Task: estimate the r2SCAN meta-GGA result for Ag$_{2}$CuInS$_{4}$ [I$\bar{4}$].
Answer: energy above the convex hull 78 meV/atom, cohesive energy 3.29 eV per atom, DOS at E$_{F}$ 0.82 per eV per atom, bare Sommerfeld coefficient 15.52 mJ/(mol K²) and theoretical density 4.93 g/cc